We ran DFT-r2SCAN on La3Mg5Ag2 (P4/mbm) and found that its energy above hull is 19 meV/atom, its cohesive energy is 2.81 eV/atom, its states at Fermi level is 0.66 per eV per atom, its unenhanced Sommerfeld coefficient is 15.6 mJ/(mol K²) and its density is 4.69 g/cm³. When Ni3AuSn2 (P6/mmm, No. 191) is calculated with PBEsol+DMFT, the electronic heat capacity coefficient γ is 10.770 mJ/(mol K²). When CrVO4-type iron vanadate (FeVO4) is calculated with r²SCAN+U, the isochoric heat capacity (50 K) is 11.4 J/(mol K), the isochoric heat capacity (100 K) is 41.4 J/(mol K), the isochoric heat capacity (200 K) is 85.8 J/(mol K), the isochoric heat capacity (298 K) is 109.2 J/(mol K), the isochoric heat capacity (600 K) is 135.6 J/(mol K) and the isochoric heat capacity (1000 K) is 144.0 J/(mol K). When Ca5Al9 (R-3m, No. 166) is calculated with DFT-r2SCAN, the energy above hull is 11 meV/atom, the cohesive energy is 3.39 eV/atom, the states at Fermi level is 0.45 per eV per atom, the unenhanced Sommerfeld coefficient is 14.8 mJ/(mol K²) and the density is 2.34 g/cm³. When SrPt4In (F-43m, No. 216) is calculated with DFT-r2SCAN, the energy above hull is 49 meV/atom, the cohesive energy is 5.18 eV/atom, the states at Fermi level is 0.32 per eV per atom, the unenhanced Sommerfeld coefficient is 4.50 mJ/(mol K²), the density is 14.39 g/cm³ and the formation energy with spin-orbit coupling is -0.656 eV/atom. We ran PBEsol+DMFT on Mo2Sn3Sb (Fmm2, No. 42) and found that its electronic heat capacity coefficient γ is 8.466 mJ/(mol K²). We ran r²SCAN+rVV10 on amorphous As36Ga19Se45 (remark: a learned potential made the glass) and found that its vibrational entropy at 300 K is 4.67 k_B per atom and its zero-point energy is 28.0 meV/atom. We ran DFT-r2SCAN on La4PdSi3 (Pmm2, No. 25) and found that its energy above hull is 53 meV/atom, its cohesive energy is 5.01 eV/atom, its states at Fermi level is 0.62 per eV per atom, its unenhanced Sommerfeld coefficient is 11.76 mJ/(mol K²) and its density is 5.92 g/cm³. When Sc12Fe6Sb (Im-3) is calculated with DFT-r2SCAN, the energy above hull is 106 meV/atom, the cohesive energy is 4.26 eV/atom, the states at Fermi level is 0.93 per eV per atom, the unenhanced Sommerfeld coefficient is 41.8 mJ/(mol K²), the density is 4.40 g/cm³ and the formation energy with spin-orbit coupling is -0.114 eV/atom. When amorphous Ge25Sb5Te53S17 is calculated with r²SCAN+rVV10 (remark: a learned potential made the glass), the vibrational entropy at 300 K is 5.26 k_B per atom and the zero-point energy is 24.9 meV/atom. We ran DFT-r2SCAN on HfSnO4 (Cmmm, No. 65) and found that its vibrational entropy (50 K) is 6.6 J/(mol K), its vibrational entropy (100 K) is 27.0 J/(mol K), its vibrational entropy (200 K) is 72.6 J/(mol K), its vibrational entropy (298 K) is 113.4 J/(mol K), its vibrational entropy (600 K) is 202.2 J/(mol K) and its vibrational entropy (1000 K) is 274.8 J/(mol K). When TiNiRuAl (F-43m) is calculated with DFT-r2SCAN, the energy above hull is 33 meV/atom, the cohesive energy is 5.53 eV/atom, the states at Fermi level is 0.50 per eV per atom, the unenhanced Sommerfeld coefficient is 4.76 mJ/(mol K²) and the density is 7.34 g/cm³.